DFT results

- Cr3Am(BO3)4 [C2]: r2SCAN+U energy above hull (E_hull) 14 meV/atom, volumetric mass density 5.33 g/cm3, spin-orbit-corrected formation energy per atom -2.686 eV/atom
- garnet-type Ca3Sc2Ge3O12: r2SCAN energy above hull (E_hull) 0.0 meV/atom, crystal binding energy relative to isolated atoms 5.94 eV/atom, volumetric mass density 4.21 g/cm3
- BaMn2TiSi2O10 [P21/m]: r2SCAN+U energy above hull (E_hull) 87 meV/atom, volumetric mass density 4.19 g/cm3
- elpasolite Cs2NaBiCl6: r2SCAN+rVV10 energy above hull (E_hull) 0.0 meV/atom, crystal binding energy relative to isolated atoms 3.25 eV/atom, volumetric mass density 3.78 g/cm3, spin-orbit-corrected formation energy per atom -1.894 eV/atom
- LaZn3P3 [P63/m, #176]: r2SCAN energy above hull (E_hull) 33 meV/atom, crystal binding energy relative to isolated atoms 3.37 eV/atom, volumetric mass density 4.52 g/cm3
- K4BaV6O18 [R3c, #161]: r2SCAN energy above hull (E_hull) 4 meV/atom, crystal binding energy relative to isolated atoms 5.55 eV/atom, volumetric mass density 2.95 g/cm3
- CeSn2I8 [C2/m]: r2SCAN+rVV10 energy above hull (E_hull) 102 meV/atom, crystal binding energy relative to isolated atoms 2.89 eV/atom, volumetric mass density 4.85 g/cm3, spin-orbit-corrected formation energy per atom -0.800 eV/atom
- Cs3CeSc2Te6 [C2/m]: r2SCAN+rVV10 energy above hull (E_hull) 15 meV/atom, crystal binding energy relative to isolated atoms 4.05 eV/atom, volumetric mass density 5.12 g/cm3, spin-orbit-corrected formation energy per atom -1.528 eV/atom
- K3Bi2(PO4)3 [C2/c, #15]: r2SCAN energy above hull (E_hull) 0.0 meV/atom, crystal binding energy relative to isolated atoms 4.83 eV/atom, volumetric mass density 4.79 g/cm3, spin-orbit-corrected formation energy per atom -2.206 eV/atom
- NaTlCuCl6 [C2, #5]: r2SCAN+rVV10 energy above hull (E_hull) 17 meV/atom, crystal binding energy relative to isolated atoms 2.87 eV/atom, volumetric mass density 3.84 g/cm3, spin-orbit-corrected formation energy per atom -1.136 eV/atom
- La2MnSnO6 [R-3, #148]: r2SCAN+U energy above hull (E_hull) 20 meV/atom, volumetric mass density 6.74 g/cm3, spin-orbit-corrected formation energy per atom -2.918 eV/atom
- BaVO3 [P1, #1]: r2SCAN+U energy above hull (E_hull) 63 meV/atom, volumetric mass density 6.02 g/cm3
- BaCr(PO4)2 [C2/m]: r2SCAN energy above hull (E_hull) 0.0 meV/atom, crystal binding energy relative to isolated atoms 5.55 eV/atom, volumetric mass density 3.97 g/cm3
- ZnIn2Se4 [I-4]: r2SCAN+rVV10 energy above hull (E_hull) 0.0 meV/atom, crystal binding energy relative to isolated atoms 3.28 eV/atom, volumetric mass density 5.41 g/cm3 [experiment: density = 5.36 g/cm³ (tetragonal, directly measured, not X-ray)]
- K3Tb2BiTe6 [C2/m]: r2SCAN+rVV10 (remark: 4f levels left out) energy above hull (E_hull) 4 meV/atom, volumetric mass density 5.49 g/cm3, spin-orbit-corrected formation energy per atom -1.318 eV/atom
- IrBiAs [P21/c, #14]: r2SCAN energy above hull (E_hull) 0.0 meV/atom, crystal binding energy relative to isolated atoms 4.42 eV/atom, volumetric mass density 12.43 g/cm3, spin-orbit-corrected formation energy per atom -0.284 eV/atom